formula, space group, case, theory, atomic volume [Å3/atom]
Sr3Ge2O7, I4/mmm, -3% uniaxial strain along [110], rigid-ion Morse (force field), 12
CdAlBiTe, R3m, -, r²SCAN, 34
Ti4InC2Bi, P-6m2, -, r²SCAN, 15
UCo6Ge6, P6/mmm, -, r²SCAN, 13